Ni$_2$CoTeO$_6$ (space group #146) by r²SCAN+U shifted to the HSE06 gap => long-wavelength refractive index 2.06, optical dielectric constant 4.25, refractive index at 589 nm 2.12, double refraction at long wavelengths 0.010, birefringence value (Δn) at λ = 589 nm 0.008, ν$_d$ 25